DFT results

Within r²SCAN, Cd4 S6 Se1 Zn3 (space group R3m, no. 160) (biaxially strained by -0.5% in the (0001) plane) is found to have a lowest zone-centre optic mode frequency (negative when imaginary) of 24.01 cm^-1. Cr1 Cu2 In1 (space group Fm-3m, no. 225) was studied in WC, where its average DOS within approximately ±0.4 eV of the Fermi level equals 0.542 states/eV per atom, its spin polarization near the Fermi level equals 19.60 %, its largest atomic spin magnetic moment equals 2.973 μ_B, its magnetocrystalline anisotropy energy (MAE, easy axis positive) equals 0.000 meV/atom, its MAE per unit volume (positive for easy-axis anisotropy) equals 0.000 MJ/m³ and its local orbital moment on the most magnetic species equals -0.034 μ_B. Within r2SCAN+rVV10, amorphous Hf₀.₇₁Al₀.₂₉O₁.₁₂₉N₀.₄₈₄ (remark: a learned potential made the glass) is found to have a cv (harmonic, 100 K) of 0.118 J/(g K), a cv (harmonic, 150 K) of 0.178 J/(g K), a cv (harmonic, 200 K) of 0.228 J/(g K), a cv (harmonic, 250 K) of 0.267 J/(g K), a cv (harmonic, 300 K) of 0.296 J/(g K) and a cv (harmonic, 400 K) of 0.335 J/(g K). Within r2SCAN+rVV10, LaScO₃(001) on Y₃Al₅O₁₂(110) is found to have a minimum distance across the interface d_min of 1.74 Å. Within RPA@r2SCAN, Al2 Ni1 Pt1 (space group P4/mmm, no. 123) is found to have a formation enthalpy of -0.77 eV per atom. Within r²SCAN, erbium(III) sulfide (space group Pnma, no. 62) (evaluated at temperature T = 600 K) is found to have a cubic anharmonicity of the forces at classical thermal amplitudes as a percentage of the harmonic term of 21, a 4ph percentage of the scattering rate of heat-carrying modes of 10 and a coherence contribution to lattice thermal conductivity in percent of 16. Within r2SCAN+rVV10, Ag1 Ba1 Lu1 S2 Te1 (space group P2₁/m, no. 11) is found to have an EFG Vzz (Ag) of 1.82 ×10²¹ V/m², an asymmetry parameter of the electric field gradient at Ag of 0.09, an EFG Vzz (Ba) of 1.35 ×10²¹ V/m², an asymmetry parameter of the electric field gradient at Ba of 0.74, a magnitude of e²qQ/h at the Ba site of 7.68 MHz and a max. NQR freq. (Ba) of 4.18 MHz. Within r²SCAN, MnCoIrSi (space group C2) is found to have a largest site-resolved magnetic moment of 3.35 μ_B, a volume magnetization μ0M of 0.00 T, an absolute DOS spin polarization at EF of 0.00 % and a min(E_non-FM) − EFM of -8 meV per magnetic atom. β-diniobium carbide (11-21) was studied in r²SCAN, where its work function φ equals 4.30 eV. Within r2SCAN+rVV10, Sm2 Te1 Tl1 (space group Cmcm, no. 63) is found to have a shear modulus μ of 33 GPa and a Young modulus of 86 GPa. Within r²SCAN, Cu1 Ni1 Sc1 (space group Cmcm, no. 63) is found to have a bulk modulus K of 126 GPa. Within r²SCAN, Au2Ga (space group P21/m) is found to have a number of electrons in occupied 5d states per Au atom of 9.6, a centroid of the occupied Au 5d PDOS (EF = 0) of -4.81 eV, a number of electrons in occupied 4s states per Ga atom of 1.4, a centroid of the occupied Ga 4s PDOS (EF = 0) of -6.56 eV, a number of electrons in occupied 4p states per Ga atom of 2.2 and a centroid of the occupied Ga 4p PDOS (EF = 0) of -4.14 eV. Within PET-OMAD-S (machine-learned potential), Hg2 S3 Se3 Zn4 (space group P3m1, no. 156) (-2% [0001] uniaxial strain) is found to have a strain energy per atom of 2.571 meV/atom and a uniaxial stress (+ tensile, − compressive) of -1.778 GPa. ZnSc2Se4 (space group Fd-3m) was studied in r2SCAN+rVV10, where its shear modulus μ equals 30 GPa and its Young modulus equals 78 GPa. Electrons in CaGe(PO4)2 (space group C2/c) was studied in r2SCAN+SOC, where its thermopower at 300 K for a doping level of 1e+18 cm⁻³ equals -451 uV/K, its thermopower at 300 K for a doping level of 1e+19 cm⁻³ equals -257 uV/K, its thermopower at 300 K for a doping level of 1e+20 cm⁻³ equals -98 uV/K and its thermopower at 300 K for a doping level of 1e+21 cm⁻³ equals -55 uV/K. Within r2SCAN+rVV10, Al2 O12 Si4 (space group P-1, no. 2) (evaluated at temperature T = 300 K) is found to have an upper cut-off frequency enclosing 50% of the integrated spectral thermal conductivity κ(ω) for 100 nm grains of 138 cm^-1 and an upper cut-off frequency enclosing 90% of the integrated spectral thermal conductivity κ(ω) for 100 nm grains of 322 cm^-1. C1 Na1 O5 U1 (space group Pmn2₁, no. 31) was studied in r2SCAN+U shifted to the HSE06 gap, where its direct optical absorption onset E_onset at 1 μm⁻¹ equals 4.99 eV, its calculated onset energy in excess of the band gap Eg equals 1.54 eV, its direct optical absorption onset E_onset at 10 μm⁻¹ equals 6.85 eV, its direct absorption coefficient at 589 nm equals 0.00 per μm and its ideal solar cell efficiency η (thickness L = 0.5 μm, direct absorption) equals 0.1 %. Pbcn V2C(010) on P-3m1 HfTe2(0001) was studied in r2SCAN+rVV10, where its interfacial work of separation equals 1.34 J/m², its minimum distance across the interface d_min equals 2.66 Å and its junction contact potential equals -1.13 eV. CdPbZr6 (space group P4/nmm) (2 + 2 superlattice) was studied in PET-MAD-S 1.6 (machine-learned potential), where its G_Hill equals 37.83 GPa, its E_VRH equals 99.02 GPa, its Poisson's ratio (Hill) equals 0.309, its polycrystalline longitudinal sound velocity equals 4.143 km/s, its polycrystalline transverse sound velocity equals 2.180 km/s and its Debye temperature from elastic constants equals 256.7 K. Within HSE, the complex formed by a silicon dopant on an aluminum site and a lithium dopant on an aluminum site in 2H-aluminum nitride (remark: shallow levels aren't counted) is found to have a most positive stable charge state of 1 e and a lowest stable charge state of -1 e. Within r2SCAN+rVV10, La8CSe4S3 (space group R-3m) is found to have an EFG Vzz (C) of 0.06 ×10²¹ V/m², an asymmetry parameter of the electric field gradient at C of 0.00, an EFG Vzz (S) of -0.24 ×10²¹ V/m², an asymmetry parameter of the electric field gradient at S of 0.95, a magnitude of e²qQ/h at the S site of 0.394 MHz and a max. NQR freq. (S) of 0.225 MHz. Ca1 Ir1 Pd1 Y1 (space group F-43m, no. 216) was studied in r²SCAN, where its volume per atom equals 20.3 Å³ per atom. Within r2SCAN shifted to the HSE06 gap+SOC, Bi2 O1 Sr4 (space group I4/mmm, no. 139) is found to have a calculated onset energy in excess of the band gap Eg of 0.24 eV, a direct optical absorption onset E_onset at 10 μm⁻¹ of 1.83 eV, a direct absorption coefficient at 589 nm of 14 per μm and an ideal solar cell efficiency η (thickness L = 0.5 μm, direct absorption) of 23.9 %. Within r²SCAN, TaNb4Se2S2 (space group C2/m) is found to have a number of electrons in occupied 5d states per Ta atom of 4.0, a centroid of the occupied Ta 5d PDOS (EF = 0) of -2.92 eV, a number of electrons in occupied 4d states per Nb atom of 4.4, a centroid of the occupied Nb 4d PDOS (EF = 0) of -3.10 eV, a number of electrons in occupied 4p states per Se atom of 4.3 and a centroid of the occupied Se 4p PDOS (EF = 0) of -5.21 eV.